DFT results

## Mg3SnSe4 [P4/mmm]
PET-OMat-S (machine-learned potential) results
cell volume V: 183.9 Å³
number of atoms in the cell: 8

## Cr2IrPt [Cmcm]
r2SCAN meta-GGA results
cell volume V: 223.0 Å³
number of atoms in the cell: 16

## CsRb2AuBr4 [I4/mmm]
r2SCAN+rVV10 results
cell volume V: 619.8 Å³
number of atoms in the cell: 16

## Hf3CBi [Cmcm]
r2SCAN meta-GGA results
cell volume V (20 atoms): 376.2 Å³

## K4AuCuAs2 [C2/m]
r2SCAN meta-GGA results
cell volume V: 454.5 Å³
number of formula units Z: 2

## Ca2Ge3O8 [C2/m]
GGA-PBEsol results
cell volume V: 302.8 Å³
number of formula units Z: 2
volume per atom: 11.65 Å³

## Ti4C3N [R-3m]
GGA-PBE results
cell volume V (hexagonal axes, Z = 3): 240.8 Å³

## PbSe (lead selenide) [I-43m]
r2SCAN meta-GGA results
cell volume V: 934.1 Å³
number of atoms in the cell: 16

## ordered Ga0.5Al1.5Se3 [Cm]
DFT-LDA results
cell volume V: 428.4 Å³
number of atoms in the cell: 20
volume per atom: 21.42 Å³

## EuIrAs [P213]
PBE+U results
cell volume V (Z = 4): 280.9 Å³

## RuCu [Pm-3m]
GGA-PBEsol results
cell volume V: 25.04 Å³
number of atoms in the cell: 2

## NbWC2 [P4/mmm]
GGA-PBEsol results
cell volume V: 42.39 Å³
number of atoms in the cell: 4

## GeSn3TeSe3 [Immm]
GGA-PBEsol results
cell volume V: 839.2 Å³
number of formula units Z: 4
volume per atom: 26.22 Å³

## Pr2Fe3CoGe4 [P-4m2]
r2SCAN meta-GGA results
cell volume V: 176.8 Å³
number of formula units Z: 1

## Na2PtGe [Cmcm]
r2SCAN meta-GGA results
cell volume V (16 atoms): 348.2 Å³
volume per atom: 21.76 Å³

## Pt19Ag6Au5B4 [P31m]
r2SCAN meta-GGA results
cell volume V (Z = 1): 512.4 Å³